[DFT (r2SCAN)] (101̄1)-oriented NiAs-type SnCu surface, top layer Sn, then Cu and, on the other side, top layer Cu, then Sn: avg. surface energy γ_s = 0.99 J m-2, half the trace of the mean surface stress tensor (tensile positive) = 0.4 N/m
[DFT (r2SCAN)] Ni₂LaSr (space group Amm2): absorptive part of the interband relative permittivity at 3 eV = 12, absorptive part of the interband relative permittivity at 5 eV = 4.3
[DFT (r2SCAN)] Sn₂AuPd₉ (space group P4/mmm), neutral vacancy on the Pd sublattice (site 2 of 4), 24-atom cell: density of states within about 0.4 eV of the Fermi energy = 0.718 states/eV per atom
[DFT (r2SCAN)] Ga₂Zr₅C₃ (space group R3̄m): absorptive part of the interband relative permittivity at 3 eV = 13, absorptive part of the interband relative permittivity at 5 eV = 10
[HSE06+D3] hcp Tl: elastic modulus C33 = 71.2 GPa, elastic modulus C44 = 13.2 GPa, elastic modulus C66 = 4.8 GPa [experimental value: C33 52.91 GPa (alpha, hcp, single crystal, 295 K, adiabatic), C44 7.2 GPa (hexagonal, single crystal, 298 K), C66 2.7 GPa (hexagonal, single crystal, 298 K)]
[r2SCAN+rVV10] P-6m2 LiPd(10-10) on Fm-3m TbAs(100): shortest interatomic distance across the interface = 2.42 Å
[r2SCAN+U+rVV10] CoC4O4·6H2O (space group P21/c): effective valence band density of states (300 K) = 9.6e+20 cm^-3, E(VB) − E(VB−1) in the spin channel of the valence-band maximum = 0.00 eV, separation of the valence-band edges of the two spin channels = 0.08 eV
[DFT (r2SCAN)] monoclinic FeGe, at 300 K: 50% thermal conductivity accumulation frequency at 100 nm grain size = 95 cm⁻¹, 90% thermal conductivity accumulation frequency at 100 nm grain size = 215 cm⁻¹
[DFT (r2SCAN)] GaAu₂Ag₂Mg (space group Pmc2₁): plasma energy ħω_p = 6.32 eV, rms electron group velocity at E_F = 9.93 ×10⁵ m/s, product of electrical resistivity ρ and carrier mean free path λ = 13.0 ×10⁻¹⁶ Ω m², lowest free-carrier plasma energy = 5.72 eV, maximum plasma frequency = 7.34 eV, ρ × λ (best axis) = 9.97 ×10⁻¹⁶ Ω m²
[vdW-DF-C09] In2Ga2NAs3 (space group P3m1): density of states within about 0.2 eV of the Fermi energy = 0.143 states/eV per atom
[DFT-PBEsol] defect chalcopyrite CdAl2Se4 (space group I-4), temperature: 300, grain: 20: κ_L in the highest-conductivity direction (BTE, PBEsol, 300 K) = 4.43 W/mK, PBEsol-BTE mean phonon thermal conductivity at 300 K neglecting phonon-isotope scattering = 4.41 W/mK, relative contribution of four-phonon processes to the scattering of heat-carrying modes at 300 K, from the Boltzmann transport equation with the PBEsol functional = 10.0 %, MFP above which phonons contribute half of κ_L at 300 K from the Boltzmann transport equation with PBEsol = 82.0 nm, PBEsol lattice thermal conductivity κ_a at T = 300 K from the Peierls–Boltzmann equation = 4.28 W/mK, κ_ph,b (300 K, PBEsol BTE) = 4.28 W/mK
[DFT (r2SCAN)] Bi₂CoO₆ (space group P3̄1m), +0.8% uniaxial strain along [0001]: softest optical mode frequency at q = 0 (negative if unstable) = 29.65 cm⁻¹